With PET-MAD-S 1.6 (machine-learned potential), we obtain for PtAu4Zn4 (space group I4/mmm) a volume of the unit cell (Z = 2) of 282.5 Å³.
With DFT-PBE, we obtain for GeSiO4 (space group Pmmm) a volume of the unit cell of 106.7 Å³ and a number of formula units Z of 2.
Calculations on L21 TiCo2Si with vdW-DF2 yield a volume of the unit cell of 200.8 Å³ and a number of atoms in the cell of 16.
Calculations on IrGd (space group No. 194) with DFT-PBEsol yield a volume of the unit cell of 89.60 Å³, a number of atoms in the cell of 4 and a volume per atom of 22.40 Å³.
With DFT-r2SCAN, we obtain for Zn2Ge2AsP3 (space group C2) a volume of the unit cell of 328.2 Å³ and a number of formula units Z of 2.
With r2SCAN+rVV10, we obtain for AuSbTe4 (space group No. 12) a volume of the unit cell (12 atoms) of 368.9 Å³.
Calculations on rhombohedral titanium trifluoride with optB88-vdW yield a volume of the unit cell (hexagonal axes) of 343.0 Å³ and a number of formula units Z of 6.
Calculations on Ge2Br (space group P-3m1) with r2SCAN+D4 yield a volume of the unit cell (Z = 2) of 163.6 Å³ and a volume per atom of 27.26 Å³.